compound  space group  functional  result
Na2CeYS4  P2/m  r2SCAN meta-GGA  unit cell volume (8 atoms) 190.2 Å³; volume per atom 23.78 Å³
GaAl₄As₄P  I4̄m2  PET-OMat-S (machine-learned potential)  unit cell volume (20 atoms) 460.4 Å³; volume per atom 23.02 Å³